First-principles data

According to r2SCAN, YSc2SnB (P4/mmm) has a Vzz(Y) of -21.1 ×10²¹ V/m², a ηQ(Y) of 0.00, a Vzz(Sc) of -12.3 ×10²¹ V/m², a ηQ(Sc) of 0.02, an abs(CQ) for Sc of 65.4 MHz and a highest ν_NQR(Sc) of 14.0 MHz.

According to r²SCAN+SOC, VSiC2 (R3m, No. 160) has a formation energy of -0.04 eV atom⁻¹.

At the r2SCAN level, VCrAl4 (C2, No. 5) shows an average volume per atom of 15.0 Å³ per atom.

At the r2SCAN level, CaMg8Ir4 (I4/mmm, No. 139) shows an imaginary dielectric function ε2 (interband only) at 3 eV of 7.8 and an imaginary dielectric function ε2 (interband only) at 5 eV of 5.7.

According to r²SCAN+U, Ba3Mn2HfO9 (P63/mmc, No. 194) has a Ba c-axis RMS displacement at 298 K of 0.082 angstrom, an rms thermal displacement of Ba atoms normal to the c axis at 298 K of 0.072 angstrom, a Mn c-axis RMS displacement at 298 K of 0.052 angstrom, an rms thermal displacement of Mn atoms normal to the c axis at 298 K of 0.054 angstrom, a Hf c-axis RMS displacement at 298 K of 0.052 angstrom and an rms thermal displacement of Hf atoms normal to the c axis at 298 K of 0.054 angstrom.

At the r2SCAN level, Sc6RuIr5 (Cmmm, No. 65) shows a Re(ε) at 633 nm of -9.1 and an imaginary part of the relative permittivity at 633 nm of 13.

At the r²SCAN+rVV10 level, C5H11Cl2O3V (P-1, No. 2) shows an average Bader charge of V of 2.14 e, an average Bader charge of H of 0.04 e, an average Bader charge of C of 0.27 e, an average Bader charge of O of -0.94 e and an average Bader charge of Cl of -0.57 e.

At the rVV10 level, IrSF (P3m1, No. 156) (at 4 GPa) shows a lowest zone-center optical phonon frequency (negative if imaginary) of 243.0 cm⁻¹.

At the DD-RSH-CAM level, BaCu2HfS4 (I222, No. 23) (+1.2% uniaxial strain along [100]) shows a calculated smallest direct gap of 3.143 eV.

At the HSE06 level, Ru2GeP (P21/c, No. 14) shows a calculated VBM–CBM gap of 0.00 eV.

At the HSE06 level, Mn(NH3)2I2 (C2/m) shows a calculated VBM–CBM gap of 4.29 eV.

According to r²SCAN+rVV10, Cmcm VB(001) on Pnma GeS(100) has a minimum distance across the interface d_min of 1.89 angstrom and an interface dipole of 0.32 eV.

According to r²SCAN+rVV10, a (010)-oriented InTa2Se4 surface (Pmm2, No. 25) has a surface energy of 0.19 J/m2.

At the r2SCAN level, Na4ReO4N (I4, No. 79) shows a NN Re–N separation of 1.71 angstrom, a NN Re–O separation of 1.89 angstrom and a NN Na–O separation of 2.26 angstrom.

According to r2SCAN, LaRhAgGa2 (P4/nmm, No. 129) has an unscreened plasma energy of the conduction electrons of 4.38 eV, a lowest of the three principal unscreened plasma energies of 3.91 eV, a lowest plasmon excitation energy of 12.60 eV, a −ε1/ε2 at 633 nm of 0.44, a solar absorptance of an opaque sample of 38 % and a luminous transmittance T_lum for a 10 nm thin film of 30 %.

At the r²SCAN+rVV10 level, Cs2NaAlSb2 (Ibam) shows a modulus of rigidity (G) of 9.5 GPa, an E-modulus of 24.5 GPa, a Poisson ratio (ν) of 0.29, a crystallographic density Dx of 4.25 g cm⁻³, an inverse volume compressibility of 19.3 GPa and an A^U of 1.8.

According to PBEsol, tungsten mononitride (WN) (Pnma, No. 62) has a formation energy of -0.40 eV atom⁻¹. As measured, WN (δ, WC-type, P-6m2) has a formation enthalpy of -24.5 kJ/mol, or -0.127 eV/atom (298 K).

According to r2SCAN, CaMg3Al8 (P3m1, No. 156) has a calculated VBM–CBM gap of 0.00 eV.

At the HSE06+D3 level, scandium monoantimonide (ScSb) (F-43m, No. 216) (remark: without LO-TO splitting) shows a highest-frequency Γ mode without LO–TO splitting of 230 cm⁻¹.

According to PBEsol, BaSn2Te3 (P-3m1, No. 164) has a formation energy of -0.74 eV atom⁻¹.

At the r²SCAN+rVV10 level, Rb2Li2CeSe4 (C2/m, No. 12) shows a compression modulus of 31 GPa.

At the r2SCAN level, La2Rh4CuSb3 (P-4m2, No. 115) shows a mean imaginary part of the interband dielectric function from 800 to 2500 nm of 33.

At the r²SCAN+SOC level, p-type transport in antimony sulfide bromide (SbSBr) (Pnma, No. 62) shows a maximum power factor per unit relaxation time (PF/τ) at 300 K of 11 ×10¹⁰ W/(m K² s), a maximum power factor per unit relaxation time (PF/τ) at 600 K of 26 ×10¹⁰ W/(m K² s) and a maximum power factor per unit relaxation time (PF/τ) at 900 K of 37 ×10¹⁰ W/(m K² s).

At the r2SCAN level, La2Hf2O5S2 (I4/mmm, No. 139) shows an O 2p PDOS per atom integrated over occupied states of 4.9, a DOS-weighted average of E − E_VBM over occupied O 2p states of -3.25 eV, a S 3p PDOS per atom integrated over occupied states of 4.7 and a DOS-weighted average of E − E_VBM over occupied S 3p states of -1.31 eV.